First-principles data

| Compound | Symmetry | Method | Volume of the unit cell (3 atoms) [Å³] |
|---|---|---|---|
| TiCu2 | P6/mmm | rMS-RPBEl | 39.42 |